{"compound": "RbMnP", "space_group": "P4/nmm", "method": "PET-OMat-S (machine-learned potential)", "cell volume V (Z = 2) [Å³]": 170.4}
{"compound": "BeCd₃Se₄", "space_group": "#215", "method": "LAK", "unit cell volume (Z = 1) [Å³]": 213.8}
{"compound": "RbAuSe₂", "space_group": "#127", "method": "SevenNet-l3i5 (machine-learned potential)", "conventional cell volume [Å³]": 248.8, "number of atoms in the cell": 8}
{"compound": "TiAg₂Al", "space_group": "#123", "method": "MACE-MPA-0 (machine-learned potential)", "volume of the unit cell (4 atoms) [Å³]": 67.03, "volume per atom [Å³]": 16.76}
{"compound": "8H-SiC", "space_group": "P63mc", "method": "hybrid DFT (HSE06)", "unit cell volume (16 atoms) [Å³]": 164.5}
{"compound": "SiS2", "space_group": "P21/c", "method": "PBE+D3(BJ)", "volume of the unit cell (12 atoms) [Å³]": 268.5}
{"compound": "HfZr", "space_group": "P-6m2", "method": "PET-OMat-S (machine-learned potential)", "unit cell volume [Å³]": 45.80, "number of formula units Z": 1, "volume per atom [Å³]": 22.90}
{"compound": "Ge", "space_group": "P43212", "method": "PET-OMat-S (machine-learned potential)", "conventional cell volume [Å³]": 260.0, "number of atoms in the cell": 12}
{"compound": "La5Ge3", "space_group": "P63/mcm", "method": "DFT (r2SCAN)", "unit-cell volume (Z = 2) [Å³]": 490.6}
{"compound": "K4TlInCl6", "space_group": "C2/m", "method": "MACE-MPA-0 (machine-learned potential)", "unit cell volume [Å³]": 810.5, "number of formula units Z": 2, "volume per atom [Å³]": 33.77}
{"compound": "Ga₄AlB₃P₈", "space_group": "#25", "method": "DFT-PBEsol", "unit cell volume (Z = 1) [Å³]": 266.7}
{"compound": "Na2LiSbSe3", "space_group": "P213", "method": "r²SCAN+rVV10", "unit-cell volume (Z = 4) [Å³]": 688.5}
{"compound": "TiNb₂N₃", "space_group": "#63", "method": "PET-OMAD-S (machine-learned potential)", "unit-cell volume (Z = 4) [Å³]": 241.7, "volume per atom [Å³]": 10.07}
{"compound": "HfCuGa", "space_group": "#187", "method": "r²SCAN+SOC", "unit cell volume (Z = 2) [Å³]": 96.17}
{"compound": "YSn₂", "space_group": "#63", "method": "MACE-MPA-0 (machine-learned potential)", "conventional cell volume [Å³]": 318.0, "number of formula units Z": 4}
{"compound": "CaHfTa2O8", "space_group": "C2/c", "method": "hybrid DFT (HSE06)", "unit-cell volume [Å³]": 594.7, "number of formula units Z": 4}